First-principles data

formula & symmetry & functional & unit cell volume (Z = 2) [Å³] & volume per atom [Å³] \\
\hline
PbRu3O8 & Cmmm & DFT (PBE) & 279.6 & 11.65 \\